KTaBr$_{3}$Cl$_{3}$ (No. 160) was studied in r2SCAN+rVV10, where its n(K 3p) per atom summed over filled states equals 6.0, its K 3p-band center vs. VBM (occupied states) equals -12.51 eV, its n(Ta 5d) per atom summed over filled states equals 3.3, its n(Br 4p) per atom summed over filled states equals 5.3, its Br 4p-band center vs. VBM (occupied states) equals -1.62 eV and its n(Cl 3p) per atom summed over filled states equals 5.4.
Within r²SCAN, Cu6GaAl (Pmm2) is found to have a n(Cu 3d) per atom summed over filled states of 9.7, an occupied Cu 3d band centre relative to E$_{F}$ of -3.47 eV, a n(Ga 4s) per atom summed over filled states of 1.3, an occupied Ga 4s band centre relative to E$_{F}$ of -7.32 eV, a n(Ga 4p) per atom summed over filled states of 2.9 and an occupied Ga 4p band centre relative to E$_{F}$ of -4.04 eV.
Within r2SCAN+rVV10, Ba$_{3}$LaSe$_{4}$ (No. 65) is found to have a n(Ba 5p) per atom summed over filled states of 6.0, an occupied Ba 5p band centre relative to E$_{F}$ of -14.35 eV, a n(La 5d) per atom summed over filled states of 2.0, a n(La 4f) per atom summed over filled states of 0.2, an occupied La 4f band centre relative to E$_{F}$ of -3.08 eV and a n(Se 4p) per atom summed over filled states of 5.2.
Within r²SCAN, La$_{4}$Ga$_{2}$Si$_{5}$ (No. 10) is found to have a n(Ga 4p) per atom summed over filled states of 2.2, an occupied Ga 4p band centre relative to E$_{F}$ of -2.96 eV, a n(Si 3p) per atom summed over filled states of 2.8 and an occupied Si 3p band centre relative to E$_{F}$ of -2.65 eV.
Within r2SCAN+rVV10, K$_{3}$Np$_{2}$ZrS$_{6}$ (No. 12) is found to have a n(K 3p) per atom summed over filled states of 6.0, an occupied K 3p band centre relative to E$_{F}$ of -15.20 eV, a n(Np 6d) per atom summed over filled states of 2.0, a n(Np 5f) per atom summed over filled states of 4.2, an occupied Np 5f band centre relative to E$_{F}$ of -1.16 eV and a n(Zr 4d) per atom summed over filled states of 2.7.
Within r2SCAN+U+rVV10, cesium titanium trichloride (No. 12) is found to have a n(Cs 5p) per atom summed over filled states of 6.0, a Cs 5p-band center vs. VBM (occupied states) of -8.97 eV, a n(Ti 3d) per atom summed over filled states of 2.7, a Ti 3d-band center vs. VBM (occupied states) of -1.71 eV, a n(Cl 3p) per atom summed over filled states of 5.6 and a Cl 3p-band center vs. VBM (occupied states) of -4.46 eV.
Zn$_{3}$Ga$_{3}$Al (No. 148) was studied in r²SCAN, where its n(Al 3p) per atom summed over filled states equals 2.5 and its occupied Al 3p band centre relative to E$_{F}$ equals -4.57 eV.
Within r²SCAN, Zn2Ga5 (R-3m) is found to have a n(Zn 3d) per atom summed over filled states of 9.9, an occupied Zn 3d band centre relative to E$_{F}$ of -7.88 eV, a n(Ga 4s) per atom summed over filled states of 1.3, an occupied Ga 4s band centre relative to E$_{F}$ of -5.82 eV, a n(Ga 4p) per atom summed over filled states of 2.1 and an occupied Ga 4p band centre relative to E$_{F}$ of -3.75 eV.
BeZnGe$_{2}$As$_{4}$ (No. 82) was studied in r²SCAN, where its n(Zn 3d) per atom summed over filled states equals 10, its Zn 3d-band center vs. VBM (occupied states) equals -7.02 eV, its n(Ge 4s) per atom summed over filled states equals 1.3, its Ge 4s-band center vs. VBM (occupied states) equals -9.46 eV, its n(Ge 4p) per atom summed over filled states equals 2.4 and its n(As 4s) per atom summed over filled states equals 1.5.
Within r²SCAN, ZrNbMo (No. 107) is found to have a n(Zr 4d) per atom summed over filled states of 3.0, an occupied Zr 4d band centre relative to E$_{F}$ of -1.64 eV, a n(Nb 4d) per atom summed over filled states of 4.2, an occupied Nb 4d band centre relative to E$_{F}$ of -1.77 eV, a n(Mo 4d) per atom summed over filled states of 5.3 and an occupied Mo 4d band centre relative to E$_{F}$ of -1.81 eV.
Within r2SCAN+U, BiMoO$_{4}$ (No. 63) is found to have a n(Bi 6s) per atom summed over filled states of 1.8, an occupied Bi 6s band centre relative to E$_{F}$ of -9.91 eV, a n(Bi 6p) per atom summed over filled states of 1.3, an occupied Bi 6p band centre relative to E$_{F}$ of -5.26 eV, a n(Mo 4d) per atom summed over filled states of 3.5 and an occupied Mo 4d band centre relative to E$_{F}$ of -5.47 eV.
Sc$_{2}$Pt$_{3}$In (No. 164) was studied in r²SCAN, where its n(In 5p) per atom summed over filled states equals 2.4 and its occupied In 5p band centre relative to E$_{F}$ equals -3.82 eV.